VNaO2F2 (P2_1, monoclinic), antisite fluorine on the oxygen sublattice, site at 0.41 0.51 0.86, multiplicity 2, Wyckoff letter a by r2SCAN with HSE06 band edges (remark: further charges may be stable; Its formation energy is below zero at every Fermi level, so either the crystal takes up this defect in bulk, or a competing phase that would limit it isn't listed) -> trap level Et − Ev (+/0) 2.61 eV, trap depth Ec − Et (+/0) 1.26 eV
LaYAgAu (Amm2) by r2SCAN meta-GGA -> plasma frequency ωp 3.35 eV, root mean square (RMS) electron velocity on the Fermi surface 3.99 ×10⁵ m/s, interconnect figure of merit ρλ 18.4 ×10⁻¹⁶ Ω m², ħω_p,min 3.18 eV, maximum Drude plasma frequency 3.55 eV, product of bulk resistivity and mean free path (ρ0λ) along the optimal axis 16.4 ×10⁻¹⁶ Ω m²
Ni5Co5Fe2 (P4/mmm, tetragonal) by r2SCAN meta-GGA -> maximum on-site magnetic moment 2.96 μ_B, magnetization 1.67 T, modulus of the electron spin polarization P(EF) 60 %, energy by which FM order is favored over the best competing order 86 meV per magnetic atom
Rb3TeO3F3 (R3, rhombohedral) by r2SCAN meta-GGA -> EFG Vzz (Te) 27.9 ×10²¹ V/m², ηQ(Te) 0.00, EFG Vzz (O) 14.1 ×10²¹ V/m², ηQ(O) 0.08, O quadrupolar coupling magnitude 8.72 MHz, position of the highest-frequency peak in the oxygen NQR spectrum 2.61 MHz
lambda-praseodymium borate, substitutional germanium on the boron site by HSE06 hybrid DFT (remark: 4f levels left out) -> trap level Et − Ev (+/-) 3.53 eV, trap depth Ec − Et (+/-) 2.81 eV
KHAs2O6 (P2_1/c, monoclinic) by r2SCAN shifted to the HSE06 gap -> refractive index (589 nm, 13° from c) 1.67, nb(589 nm) 1.68, index of refraction at 589 nm along a principal axis tilted 18° from a 1.68
Y3Cu (P4/mmm) by r2SCAN meta-GGA -> room-temperature resistivity 94 micro-ohm cm
FeLu2KSe6 (R-3, rhombohedral) by HSE06 hybrid DFT -> magnetization M 0.3 μ_B/atom
CrSr2F6 (P4_2/mnm, tetragonal) by HSE06 hybrid DFT -> calculated lowest direct bandgap 3.27 eV
Aurivillius-phase calcium bismuth titanate (Cmc2_1, orthorhombic) by r2SCAN meta-GGA -> mh* (∥ b) 4.2 m_e, hole effective mass along [001] 6.4 m_e
Ga2Ni4ZrLa (P-6m2, hexagonal) by r2SCAN meta-GGA (remark: metallic, and in good metals electrons carry most of the heat) -> κel at 300 K from the Wiedemann–Franz relation 18 W/mK, ratio of bulk modulus to shear modulus 3.34, P-wave velocity VP 4.57 km/s, vt 2.12 km/s, mean sound speed 2.38 km/s, Debye temperature (ΘD) 281 K, κL,min 0.77 W/mK
CoY4 (Fdd2, orthorhombic) by r2SCAN meta-GGA -> Y 4d partial density of states at the Fermi level per eV per Y atom 0.87, Co 3d partial density of states at the Fermi level per eV per Co atom 0.43
Y7AsS5 (Cmcm) by HSE06 hybrid DFT -> calculated bandgap 0.0 eV
Pt2Y3 (R-3, rhombohedral) by r2SCAN meta-GGA -> interband imaginary permittivity ε″ at 0.5 eV 86, interband imaginary permittivity ε″ at 0.75 eV 52, interband imaginary permittivity ε″ at 1 eV 39, interband imaginary permittivity ε″ at 1.25 eV 29, interband imaginary permittivity ε″ at 1.5 eV 24, interband imaginary permittivity ε″ at 2 eV 16
Sn2Ga3In2 (P-1, triclinic) by r2SCAN meta-GGA -> unscreened free-electron (Drude) plasma energy 6.02 eV, smallest principal Drude plasma energy ħω_p 4.83 eV, energy of the lowest plasmon mode 12.75 eV, localised surface plasmon Q factor (−ε1/ε2) for 633 nm light 1.1, solar absorptivity of the opaque material 20 %, visible light transmission (VLT) through a 10 nm film 12 %
InScSe3 (P2/m, monoclinic) by mTASK -> calculated bandgap 1.1 eV